{"formula": "orthorhombic PbBr2", "xc": "r2SCAN+rVV10", "conventional cell volume [Å³]": 363.5, "number of formula units Z": 4, "volume per atom [Å³]": 30.29}
{"formula": "SmAuAs2", "sg": "Pnma", "xc": "DFT-r2SCAN", "conventional cell volume (Z = 4) [Å³]": 341.9, "volume per atom [Å³]": 21.37}
{"formula": "VMnGa", "sg": "I4mm", "xc": "DFT-r2SCAN", "conventional cell volume (Z = 2) [Å³]": 74.98}
{"formula": "hexagonal close-packed Lu", "xc": "DFT-PBEsol", "conventional cell volume (2 atoms) [Å³]": 55.05, "volume per atom [Å³]": 27.52}
{"formula": "Hf5Pt2Cu3In3Sn2", "sg": "Cm", "xc": "DFT-r2SCAN", "conventional cell volume [Å³]": 609.0, "number of formula units Z": 2, "volume per atom [Å³]": 20.30}
{"formula": "Zr3B4", "sg": "Immm", "xc": "r2SCAN-L", "conventional cell volume [Å³]": 169.7, "number of atoms in the cell": 14}
{"formula": "V2O3", "sg": "P21/c", "xc": "r2SCAN+U", "conventional cell volume [Å³]": 196.4, "number of formula units Z": 4}
{"formula": "Pd2AuCuSn4", "sg": "P-3m1", "xc": "r2SCAN+SOC", "conventional cell volume [Å³]": 161.9, "number of formula units Z": 1}
{"formula": "GeO2", "sg": "Pmmn", "xc": "HSE06+D3", "conventional cell volume [Å³]": 60.96, "number of atoms in the cell": 6}
{"formula": "VMoCoAgZnSi", "sg": "P4/nmm", "xc": "DFT-r2SCAN", "conventional cell volume [Å³]": 166.3, "number of atoms in the cell": 12}
{"formula": "Rh2ZrSi", "sg": "Cmcm", "xc": "DFT-r2SCAN", "conventional cell volume [Å³]": 245.4, "number of formula units Z": 4}
{"formula": "Zr3Mo5", "sg": "Im-3m", "xc": "DFT (LDA)", "conventional cell volume [Å³]": 268.3, "number of atoms in the cell": 16}
{"formula": "SrAuPdSi2", "sg": "I-4m2", "xc": "DFT-PBEsol", "conventional cell volume [Å³]": 186.7, "number of formula units Z": 2, "volume per atom [Å³]": 18.67}
{"formula": "Nb3Mo3IrAl", "sg": "R3", "xc": "BEEF-vdW", "conventional cell volume (hexagonal axes) [Å³]": 394.2, "number of formula units Z": 3, "volume per atom [Å³]": 16.43}
{"formula": "Te", "sg": "C2/m", "xc": "DFT-PBE", "remark": "doubtful: it relaxed to a cell whose proportions differ from the given one's by over 8%", "conventional cell volume [Å³]": 197.6, "number of atoms in the cell": 6}
{"formula": "NdMn7O12", "sg": "Im-3", "xc": "PBE+U", "conventional cell volume (Z = 2) [Å³]": 432.8, "volume per atom [Å³]": 10.82}
{"formula": "Ba2Sr3Mg4", "sg": "P-3m1", "xc": "DFT-r2SCAN", "conventional cell volume (9 atoms) [Å³]": 373.5}
{"formula": "SrLa2BeO5", "sg": "Pna21", "xc": "DFT-HSE06", "conventional cell volume (Z = 4) [Å³]": 474.8}
{"formula": "CdWSe4", "sg": "P2/c", "xc": "DFT-PBEsol", "conventional cell volume (12 atoms) [Å³]": 288.6, "volume per atom [Å³]": 24.05}
{"formula": "Heusler Cu2CoSn", "xc": "PET-OMat-S (machine-learned potential)", "conventional cell volume [Å³]": 222.4, "number of formula units Z": 4}
{"formula": "Ni9As", "sg": "P4/m", "xc": "DFT-PBE", "conventional cell volume [Å³]": 111.5, "number of formula units Z": 1, "volume per atom [Å³]": 11.15}
{"formula": "Ti3InGa2", "sg": "P4/mmm", "xc": "DFT-r2SCAN", "conventional cell volume (6 atoms) [Å³]": 99.67, "volume per atom [Å³]": 16.61}
{"formula": "ScTaAl2", "sg": "Pmn21", "xc": "DFT-PBE", "conventional cell volume (Z = 2) [Å³]": 150.0}
{"formula": "SO2", "sg": "Aea2", "xc": "PBEsol+D3", "conventional cell volume (12 atoms) [Å³]": 172.7, "volume per atom [Å³]": 14.39}
{"formula": "NiScGa15Sn7O40", "sg": "Pm", "xc": "r2SCANh", "conventional cell volume [Å³]": 746.2, "number of formula units Z": 1}
{"formula": "SrCaB5O9Cl·H2O", "sg": "P1", "xc": "DFT-HSE06", "conventional cell volume [Å³]": 210.2, "number of atoms in the cell": 20}
{"formula": "Ca2Ir4InGe3", "sg": "P-4m2", "xc": "DFT-r2SCAN", "conventional cell volume (Z = 1) [Å³]": 186.8}
{"formula": "NbWS5", "sg": "Pm", "xc": "r2SCAN+rVV10", "conventional cell volume [Å³]": 1345, "number of atoms in the cell": 70, "volume per atom [Å³]": 19.21}
{"formula": "TiO2", "sg": "P6422", "xc": "MACE-MPA-0+D3(BJ) (machine-learned potential)", "conventional cell volume (Z = 3) [Å³]": 179.7}
{"formula": "K2LiAlP2", "sg": "Ibam", "xc": "DFT-r2SCAN", "conventional cell volume [Å³]": 551.8, "number of atoms in the cell": 24}
{"formula": "TaNi2Te2", "sg": "Pnma", "xc": "r2SCAN+rVV10", "conventional cell volume [Å³]": 395.4, "number of atoms in the cell": 20}
{"formula": "Mn2As", "sg": "P4/nmm", "xc": "AM05", "conventional cell volume [Å³]": 78.00, "number of formula units Z": 2, "volume per atom [Å³]": 13.00}